First-principles data

Q: What does DFT (r2SCAN) give for LiNi in P-6m2?
A: The cell volume V is 21.98 Å³, the number of formula units Z is 1 and the volume per atom is 10.99 Å³.

Q: What does AM05 give for Sc<sub>2</sub>Pt<sub>3</sub>Al in R-3m?
A: The volume of the unit cell (hexagonal axes, Z = 3) is 298.6 Å³.